According to r²SCAN+rVV10, tetragonal KMgAs [P4/nmm, tetragonal] has an EFG Vzz (K) of 0.117 ×10²¹ V/m², a K-site field-gradient asymmetry parameter of 0.00, a magnitude of CQ(K) of 0.171 MHz, a highest zero-field quadrupole resonance frequency of the K nuclei of 0.086 MHz, an EFG Vzz (Mg) of 0.56 ×10²¹ V/m² and a Mg-site field-gradient asymmetry parameter of 0.00.
At the HSE06 + spin-orbit coupling level, p-type transport in tetragonal Ca2TiO4 [I4/mmm, tetragonal] shows a Seebeck coefficient (1e+18 cm⁻³ doping, 900 K) of 772 μV/K, a Seebeck coefficient (1e+19 cm⁻³ doping, 900 K) of 574 μV/K, a Seebeck coefficient (1e+20 cm⁻³ doping, 900 K) of 377 μV/K and a Seebeck coefficient (1e+21 cm⁻³ doping, 900 K) of 190 μV/K.
At the r²SCAN+U level, a random alloy of ZnV1.25Al0.75O4 [I41/a] shows a theoretical density of 4.97 g/cc and an excess volume over the linear Vegard interpolation between end members of 0.2 %.
At the derived from the RPA on a second structure type (on r²SCAN's orbitals) level, KCdAs [P4/nmm] shows a magnitude of the RPA total-energy difference relative to the half-Heusler phase of 261 meV per atom.
According to r²SCAN+rVV10 with HSE06 band edges, the point defect Sn_As in monoclinic Sr3Si2As4 [C2/c, monoclinic] (site 8f at 0.25 0.2 0.28) has a number of unpaired electrons (q = +1) of 0.00, a number of unpaired electrons (q = 0) of 1 and a number of unpaired electrons (q = -1) of 0.00.
According to DFT-r2SCAN, cubic SrIrAs [P2_13, cubic] has a density of electronic states at εF of 0.21 per eV per atom.
At the DFT-r2SCAN level, monoclinic PuWB3 [P2_1/m, monoclinic] shows a mean Pu Bader volume of 17.9 Å³, a mean W Bader volume of 13.7 Å³ and a mean B Bader volume of 8.5 Å³.
At the DFT-PBEsol level, TiNb3Co8Al4 [Pm-3m] shows an average DOS within approximately ±0.4 eV of the Fermi level of 0.549 states/eV per atom, a spin polarisation near the Fermi level of 32.55 % and a maximum site-projected spin moment of 0.891 μB.
According to DFT-r2SCAN, Hf6N [P-31m] has an absorption cross section per unit volume of a small sphere in water from 400 to 700 nm of 13 μm²/μm³ and an absorption cross section per unit volume of a small sphere in water from 700 to 1350 nm of 5.0 μm²/μm³.
At the r²SCAN+rVV10 level, triclinic C24H24I2S2Si2 [P-1, triclinic] shows a stiffness matrix element C24 of -0.7 GPa, a stiffness matrix element C25 of 0.1 GPa, a stiffness matrix element C26 of -0.4 GPa, a stiffness matrix element C34 of -3.6 GPa, a stiffness matrix element C35 of -0.2 GPa and a stiffness matrix element C36 of -2.0 GPa.
According to r²SCAN+rVV10, monoclinic C18H14N2O [C2/c, monoclinic] has an effective electron mass at 2° to the c direction of 6.3 mₑ and an effective electron mass in the b direction of 23 mₑ.
At the DFT-r2SCAN level, orthorhombic Cu4SnGe [Cmcm, orthorhombic] shows an imaginary part of the interband dielectric function at 0.5 eV of 107, an imaginary part of the interband dielectric function at 0.75 eV of 65, an imaginary part of the interband dielectric function at 1 eV of 49, an imaginary part of the interband dielectric function at 1.25 eV of 39, an imaginary part of the interband dielectric function at 1.5 eV of 24 and an imaginary part of the interband dielectric function at 2 eV of 14.
According to DFT-r2SCAN, Ti8FeGa2 [Immm] has a ΔEf of -0.2 eV per atom.
At the r²SCAN+rVV10 level, orthorhombic LaInSnBi [Pmmm, orthorhombic] shows a magnitude of CQ(Bi) of 549 MHz and a highest zero-field quadrupole resonance frequency of the Bi nuclei of 91.2 MHz.
According to DFT-r2SCAN, Ti5TaCo6 [Immm] has a TC of 524 K, a mean-field ordering temperature of 665 K, a Curie–Weiss temperature of 656 K and a magnon bandwidth W of 553 meV.
At the r²SCAN + spin-orbit coupling level, tetragonal In2Te2Se [I4_1md, tetragonal] shows an intrinsic thermopower at 900 K of 69 μV/K.
According to a dielectric-dependent hybrid + spin-orbit coupling, the β-(InxGa1−x)2O3 (x = 0.25)/β-Ga2O3 heterojunction grown on β-In0.25Ga1.75O3(−201) (remark: this method failed a lab check: barrier for holes) has a valence-band offset (β-In0.5Ga1.5O3 minus β-Ga2O3) of 0.218 eV.
At the DFT-r2SCAN level, NbP [I41md] shows a percentage of solar radiation absorbed by an opaque slab of 49 %, a light transmittance τv of a 10 nm layer of 22 %, a bandwidth of hyperbolic dispersion of 0.00 eV and a mean imaginary dielectric constant ε₂ due to interband transitions at wavelengths of 800 to 2500 nm of 27.
At the DFT-r2SCAN level, orthorhombic PdPt2Cu2 [Cmmm, orthorhombic] shows a Pd-site field-gradient asymmetry parameter of 0.86, a magnitude of CQ(Pd) of 12.4 MHz, a highest zero-field quadrupole resonance frequency of the Pd nuclei of 3.36 MHz, an EFG Vzz (Cu) of -1.49 ×10²¹ V/m² and a Cu-site field-gradient asymmetry parameter of 0.35.
According to DFT-r2SCAN, CaAl2P2 [P63/mmc] has a CBM effective mass of 0.37 mₑ.
According to DFT-PBEsol, ScInN2 [Cmmm] (1 + 1 superlattice) has a Γ-point frequency of the computational cell's topmost phonon branch of 636.2 cm-1 and a 50th-percentile optical transition energy of 5.486 eV.
According to DFT-HSE06, the point defect Sr_Cs in monoclinic CsOH·3H2O [P2_1/c, monoclinic] has a donor level (+/0) above Ev of 6.36 eV and a donor level (+/0) below Ec of 0.15 eV.
According to DFT-r2SCAN, the (10-13) surface of SrHgGe [P63mc] has an E_surf of 0.8 J/m2.
According to r²SCAN+U+rVV10, monoclinic BaMnCl6 [C2/c, monoclinic] has a shortest Mn–Cl distance of 2.28 Å and a shortest Ba–Cl distance of 3.16 Å.